Calculated properties

a-P–O–Al–Na–K (16 at.% P, 60 at.% O, 8 at.% Al, 14 at.% Na and 2 at.% K) | r2SCAN+rVV10 (remark: a learned potential made the glass) | average BEC of Al: 2.78 e | average BEC of K: 1.20 e | average BEC of Na: 1.09 e | average BEC of O: -1.53 e | average BEC of P: 3.23 e
a-Si–Mg–B–O–N (21.5 at.% Si, 15.9 at.% Mg, 3.3 at.% B, 50.5 at.% O and 8.9 at.% N) | r2SCAN+rVV10 (remark: a learned potential made the glass) | average BEC of B: 2.15 e | average BEC of Mg: 2.04 e | average BEC of N: -2.03 e | average BEC of O: -1.74 e | average BEC of Si: 3.08 e
amorphous Si29In14Te38Se19 | r2SCAN+rVV10 (remark: a learned potential made the glass) | average BEC of In: 2.35 e | average BEC of Se: -1.66 e | average BEC of Si: 1.67 e | average BEC of Te: -1.30 e
a-Ta–Ti–Al–Nb–O (15.9 at.% Ta, 8.8 at.% Ti, 5 at.% Al, 1.6 at.% Nb and 68.8 at.% O) | r2SCAN+rVV10 (remark: a learned potential made the glass) | average BEC of Al: 3.32 e | average BEC of Nb: 5.73 e | average BEC of O: -2.43 e | average BEC of Ta: 6.22 e | average BEC of Ti: 4.95 e